Calculated properties

r2SCAN gives Ni4SnAs3 (space group Imm2) a C44 of 76.3 GPa, a C55 of 41.4 GPa and a C66 of 72.4 GPa.
r2SCAN+rVV10 predicts that rhombohedral CsTl₂AcBr₆ (space group R3, no. 146) has a basal-plane hole effective mass of 1.3 mₑ and a m*_h,∥c of 1.9 mₑ.
r2SCAN with HSE06 band edges gives N vacancy in orthorhombic MgGeN2 (space group Pna21) (site 4a at 0.1 0.14 0.41) an acceptor ionization energy (0/−1) of 3.34 eV and a (0/−1) acceptor level below the conduction band of 0.80 eV.
r2SCAN+rVV10 gives orthorhombic Sc₄HfSb₅ (space group Immm, no. 71) a 450 nm reflectance of 44 %, a 550 nm reflectance of 44 %, a 633 nm reflectance of 43 % and a 650 nm reflectance of 43 %.
PBEsol+D3(BJ) gives trigonal CdSnS (space group P3m1, no. 156) (+2.4% biaxial strain in the (0001) plane) a density of states within about 0.2 eV of the Fermi energy of 0.319 states/eV per atom and a mean carrier speed at the Fermi energy of 6.587 10⁵ m/s.
r2SCAN gives Sc3TlB (space group Pm-3m) a formation energy per atom of -0.4 eV atom⁻¹.
r2SCAN+rVV10 gives C9H11BO4 (space group P-1) an energy above hull (E_hull) of 231 meV/atom, an atomization energy per atom of 4.94 eV atom⁻¹ and a density ρ of 1.52 g cm⁻³.
r2SCAN+rVV10 predicts that tetragonal TiSiTe (space group P4/nmm, no. 129) has an unscreened free-electron (Drude) plasma energy of 3.24 eV, a minimum unscreened plasma energy over polarizations of 1.24 eV, a position of the lowest plasmon resonance of 18.27 eV, a percentage of solar radiation absorbed by an opaque slab of 54 %, a light transmittance τ_v of a 10 nm layer of 30 % and a width of the hyperbolic frequency range of 0.15 eV.
r2SCAN+rVV10 gives C14H15BrO (space group P21) a bulk modulus divided by modulus of rigidity of 3.05, a speed of sound (longitudinal) of 3.39 km/s, a transverse speed of sound of 1.62 km/s, an average acoustic velocity of 1.82 km/s, a characteristic Debye temperature Θ of 257 K and a glass limit of κ_lat of 0.83 W m-1 K-1.
HSE06 gives monoclinic VSbF₅ (space group C2/c, no. 15) a largest absolute integrated magnetization in any V atomic sphere of 2.25 μB.
r2SCAN+rVV10 with HSE06 band edges gives ML MoSSe (S side down) on a RhTe₂ electrode (remark: this method failed a lab check: a barrier's change between two contacts, against spectra) a Schottky barrier height for electrons of 0.583 eV and a Schottky barrier height for holes of 1.364 eV.
r2SCAN+rVV10 gives orthorhombic K₂EuBr₄ (space group Pbam, no. 55) a V/N of 35 Å^3/atom.
r2SCAN gives orthorhombic PbMg₄Se₅ (space group Imm2, no. 44) a frequency of the lowest Γ-point optical mode (negative values denote imaginary frequencies) of 28.59 cm⁻¹, a mean high-frequency relative permittivity of 4.985 and an isotropically averaged refractive index n(λ → ∞) of 2.233.
PBEsol predicts that Ga replacing Al (Ga_Al) (site 3 of 4) in trigonal NbMoCoAl₉ (space group P312, no. 149) (1 in 27) has a substitution energy of 0.3 eV.
r2SCAN gives tetragonal Ba₂PdGa₇ (space group P4̄m2, no. 115) a Ba-5d N(E_F) per eV per Ba atom of 0.55, a Pd-4d N(E_F) per eV per Pd atom of 0.32, a Ga-4s N(E_F) per eV per Ga atom of 0.050 and a Ga-4p N(E_F) per eV per Ga atom of 0.37.
PBEsol predicts that tetragonal AgMn₂GaTe₄ (space group I4̄2m, no. 121) (on the lattice of AgZn2GaTe4) has a frequency of the lowest Γ-point optical mode (negative values denote imaginary frequencies) of 30.60 cm⁻¹.